Within r2SCAN+rVV10, Tl2MgS2 [Ibam] is found to have a unit cell volume (Z = 4) of 533.6 Å³. Within DFT-r2SCAN, ordered PbZr₀.₅Ti₀.₅O₃ [No. 107] is found to have a unit cell volume (20 atoms) of 271.6 Å³.